First-principles data

Crystal, Symmetry, Case, Functional, Remark, Result, measured
amorphous Fe77B14P9, -, -, r2SCAN, a learned potential made the glass, "constant-volume specific heat (harmonic approximation, 100 K) 0.241 kJ/(kg K); constant-volume specific heat (harmonic approximation, 150 K) 0.339 kJ/(kg K); constant-volume specific heat (harmonic approximation, 200 K) 0.398 kJ/(kg K); constant-volume specific heat (harmonic approximation, 250 K) 0.434 kJ/(kg K); constant-volume specific heat (harmonic approximation, 300 K) 0.457 kJ/(kg K); constant-volume specific heat (harmonic approximation, 400 K) 0.484 kJ/(kg K)", -
Sr2NpTiO6, C2/m, -, r2SCAN, -, absolute value of the spin moment μ_S at the Np site (SOC included) 2.38 Bohr magnetons, -
K2LiCrCl6, #164, -, HSE06, -, calculated energy gap 4.10 eV, -
ZrTa4Ir5, #123, -, r2SCAN, -, NN Ta–Ir separation 2.74 Å; NN Zr–Ir separation 2.90 Å, -
hexagonal Pt2Si, -, -, PBEsol, -, min. optical phonon freq. at Γ (imag. as negative) 47.07 cm⁻¹, -
Mg14CoMnO16, P4/mmm, -, r2SCAN+U, -, rms displacement of O along c at 298 K 0.064 Å; √⟨u_⊥c²⟩ of O at 298 K 0.064 Å, -
Y3Rh2B2N3, I4/mmm, -, r2SCAN, -, ρλ product along the least favorable axis 44.7 ×10⁻¹⁶ Ω m², -
SrPb2PuO6, #12, -, r2SCAN, -, saturation magnetisation μ_0M_s 0.14 T, -
MgMn2Te4, #227, -, r2SCAN+rVV10, without LO-TO splitting, highest Γ-point phonon frequency 250 cm⁻¹, -
La2MgZn2, P4/mbm, -, r2SCAN, -, La-5d N(E_F) per eV per La atom 1.43; La-4f N(E_F) per eV per La atom 0.11; Zn-3d N(E_F) per eV per Zn atom 0.012, -
amorphous Si74P26 oxide, -, -, r2SCAN with HSE06's shift, a learned potential made the glass, calculated optical gap E_opt from Tauc extrapolation 7.707 eV; index of refraction (n) for 633 nm light 1.483, -
Y2Ru3CoSi4, #115, "neutral V_Ru (site 2 of 3), 30-site supercell", BEEF-vdW, -, electronic density of states near the Fermi level (within about 0.4 eV) 0.502 states/eV per atom, -
BaScZn4, #191, -, r2SCAN, -, magnitude of the Sc quadrupole coupling constant 6.38 MHz; max. NQR freq. (Sc) 1.37 MHz; principal component of the electric field gradient at the zinc site 5.65 ×10²¹ V/m²; EFG asymmetry parameter η at the Zn site 0.00; magnitude of the Zn quadrupole coupling constant 16.7 MHz; max. NQR freq. (Zn) 5.00 MHz, -
"Pt(100)/NdS2(010) interface, lattice match 3", -, -, r2SCAN+rVV10, this method failed a lab check: work of separation, interfacial work of separation 2.13 J m-2, -
TaCoNi4, #216, -, r2SCAN + spin-orbit coupling, -, Ta orbital moment for magnetization along the a axis -0.009 Bohr magnetons; Co orbital moment for magnetization along the a axis 0.077 Bohr magnetons; Ni orbital moment for magnetization along the a axis 0.009 Bohr magnetons, -
LaAg2BiS4, #10, holes, r2SCAN + spin-orbit coupling, "The undoped crystal's own electrons and holes change the coefficient by 10 μV/K or more up to 10¹⁹ per cm³ at 900 K, and the second set's often at heavier doping and lower temperature too. Those values hang on the gap, and on giving electrons and holes the same relaxation time. r2SCAN usually makes a gap too narrow. HSE06 gives these bands a gap of 1.05 eV", maximum power factor divided by relaxation time at 300 K 28 ×10¹⁰ W/(m K² s); maximum power factor divided by relaxation time at 600 K 63 ×10¹⁰ W/(m K² s); maximum power factor divided by relaxation time at 900 K 85 ×10¹⁰ W/(m K² s), -
Rh2NiSi, #225, -, r2SCAN, -, intensity reflection coefficient at 450 nm 54 %; intensity reflection coefficient at 550 nm 55 %; intensity reflection coefficient at 633 nm 55 %; intensity reflection coefficient at 650 nm 55 %, -
α-Mg3Bi2, #164, -, PBE, -, E_f -0.22 eV/atom, formation enthalpy -36.5 kcal/mol
Ti2Ta2Ru3Cu, #160, "Ag_Cu, substitution level 1/4", PET-OMat-S (machine-learned potential), -, substitutional energy 0.93 eV, -
BaCu(SeO3)2, #14, -, r2SCAN, -, elastic stiffness C44 26.0 GPa; elastic stiffness C55 23.2 GPa; elastic stiffness C66 25.5 GPa; elastic stiffness C15 -4.3 GPa; elastic stiffness C25 4.8 GPa; elastic stiffness C35 -9.3 GPa, -
CoPtNi2Ge2, #99, -, SevenNet-0 (machine-learned potential), -, cell volume per atom 13.2 A^3/atom, -
NaSb, #14, -, PBE0, -, calculated energy gap 1.51 eV, band gap 0.82 eV
AuAg2Sn, #119, -, PBEsol, -, cell volume per atom 18.3 A^3/atom, -
cubic Cu3N, -, "under biaxial strain of +2.4% in the (110) plane, other dimensions fixed", MS2, -, strain energy 12.34 meV atom⁻¹; half-trace of the in-plane stress tensor (compression negative) 6.365 GPa, -
Mg6SeS5, #12, "Al_Mg, Wyckoff 8j, (x, y, z) = (0.24, 0.33, 0.75), defect E_f minimized over growth conditions", r2SCAN with HSE06 band edges, -, defect formation energy at mid-gap 0.02 eV, -
RbLiGe2Te3, #176, without spin polarization, r2SCAN+rVV10, -, E_f -0.49 eV/atom, -
Tl2AgBr2Cl2, #25, -, HSE06, -, size of the largest magnetic moment inside any silver atomic sphere 0.33 Bohr magnetons; size of the largest magnetic moment inside any bromine atomic sphere 0.14 Bohr magnetons; size of the largest magnetic moment inside any chlorine atomic sphere 0.10 Bohr magnetons, -
LaZn5(10-10)/CdCl2(0001) interface, -, -, r2SCAN+rVV10, this method failed a lab check: work of separation, interfacial work of separation 0.994 J m-2, -
AgMg2InS4, #121, -, HSE06, -, calculated smallest valence-to-conduction band separation at the same k-point 2.82 eV; calculated E_g (with SOC) 2.80 eV, -
NbPd12Cu6, #148, -, r2SCAN, -, Drude plasma frequency 3.21 eV; r.m.s. Fermi speed 4.00 ×10⁵ m/s; product of resistivity and mean free path 20.9 ×10⁻¹⁶ Ω m²; minimum plasma frequency 2.97 eV; maximum plasma frequency 3.65 eV; ρ × λ (best axis) 16.8 ×10⁻¹⁶ Ω m², -
Hf4IrAu, P4/mmm, -, r2SCAN, -, cell volume per atom 19.5 A^3/atom, -
Ba7Mn(BO3)6, #148, -, HSE06, -, optical permittivity ε_opt 3.31; refractive index 1.82; Δn 0.032; below-gap reflectance 0.085; α_e 48.4 Å³ per formula unit, -